Computed values

According to HSE06, Sc$_2$S$_2$Se (Immm) has a unit cell volume of 228.0 Å³ and a number of atoms in the cell of 10.

At the r2SCAN level, strontium scandium oxide (SrScO) (P2/c) shows a unit cell volume of 1287 Å³ and a number of formula units Z of 16.

According to PBEsol, barium calcium titanium oxide (BaCaTi$_2$O$_6$) (Fm-3m) has a unit cell volume (40 atoms) of 479.5 Å³.

According to optB88-vdW, TiSeTe (Pm) has a unit cell volume (Z = 4) of 308.3 Å³.

At the PET-OMat-S (machine-learned potential) level, Au (Fm-3m) shows a unit cell volume (4 atoms) of 71.76 Å³.

At the r2SCAN+U level, LiMnMo2O8 (P-1) shows a unit cell volume of 157.2 Å³ and a number of atoms in the cell of 12.

According to PET-MAD-S 1.6 (machine-learned potential), AgGa (Pm-3m) has a unit cell volume (Z = 1) of 34.77 Å³.

At the PET-OMAD-S (machine-learned potential) level, calcium copper platinum silicide (CaCuPtSi$_2$) (I-4m2) shows a unit cell volume (Z = 2) of 164.1 Å³.

According to r2SCAN, Nb2Si3As (Cmcm) has a unit cell volume of 374.6 Å³ and a number of formula units Z of 4.

At the AM05 level, potassium tetrathiophosphate (I-43m) shows a unit cell volume (Z = 2) of 451.4 Å³ and a volume per atom of 28.21 Å³.

At the r2SCAN+SOC level, tantalum vanadium zinc carbide (TaV$_3$Zn$_2$C$_2$) (P3m1) shows a unit cell volume (8 atoms) of 99.88 Å³ and a volume per atom of 12.48 Å³.

At the r2SCAN+rVV10 level, zircon-type LuPO4 (I41/amd) shows a unit cell volume (Z = 4) of 272.4 Å³ and a volume per atom of 11.35 Å³.

At the r2SCANh level, Be3N2 (P63/mmc) shows a unit cell volume (Z = 2) of 67.40 Å³ and a volume per atom of 6.740 Å³.

According to HSE06, zinc zirconium oxide (Zn$_2$Zr$_3$O$_8$) (C2/m) has a unit cell volume of 333.9 Å³ and a number of formula units Z of 2.

At the r2SCAN level, V3NiB5 (Cmcm) shows a unit cell volume (Z = 4) of 299.9 Å³.

According to rVV10, niobium(IV) sulfide (R-3m) has a unit cell volume (hexagonal axes) of 183.5 Å³ and a number of atoms in the cell of 9.

According to r2SCANh, TaNSe (P2$_1$3) has a unit cell volume (Z = 4) of 181.7 Å³.

According to PET-MAD-S 1.6 (machine-learned potential), rubidium sodium bismuth chloride (Rb$_2$NaBiCl$_6$) (P4/mmm) has a unit cell volume (10 atoms) of 321.3 Å³.

At the r2SCAN level, Au$_2$CuInSn intermetallic (P3m1) shows a unit cell volume (5 atoms) of 99.64 Å³ and a volume per atom of 19.93 Å³.

According to MACE-MPA-0 (machine-learned potential), Hg$_2$Zn$_2$S$_3$Se (P3m1) has a unit cell volume of 195.6 Å³ and a number of formula units Z of 1.

According to r2SCAN+SOC, cesium lithium platinum fluoride (CsLiPtF$_6$) (P312) has a unit cell volume of 160.2 Å³ and a number of formula units Z of 1.

At the PET-MAD-S 1.6 (machine-learned potential) level, YScGa$_6$ intermetallic (P4/mmm) shows a unit cell volume of 144.9 Å³, a number of formula units Z of 1 and a volume per atom of 18.12 Å³.

According to SevenNet-l3i5+D3(BJ) (machine-learned potential), C$_6$Br$_3$I$_3$ (C2/c) has a unit cell volume of 1201 Å³, a number of formula units Z of 4 and a volume per atom of 25.01 Å³.

According to r2SCAN, barium magnesium antimonide (BaMgSb) (I4/mmm) has a unit cell volume of 395.5 Å³ and a number of atoms in the cell of 12.